DFT results

According to r2SCAN, Zr5W3Re4Si6 [Amm2] has a net moment of 0.00 μB/atom.

At the LDA level, MnNi3Ga2 [P-3m1] shows a net moment of 0.60 μB/atom.

According to r2SCAN, EuPdGe3 [I4mm] has a net moment of 0.00 μB/atom.

At the AM05+SOC level, Pt3Ni4Cu [I4/mmm] (at 5 GPa) shows a net moment of 0.28 μB/atom.